| compound | symmetry | functional | net magnetization [μB per atom] |
|---|---|---|---|
| trigonal CsO8S2Sc | P-3m1 | r2SCAN+rVV10 | 0.00 |
| orthorhombic InK2Na3O4 | Pnnm | DFT (r2SCAN) | 0.00 |
| hexagonal Cu5NaS3 | P6322 | DFT (r2SCAN) | 0.00 |
| monoclinic Hg2ITe | C2/c | r2SCAN+rVV10 | 0.00 |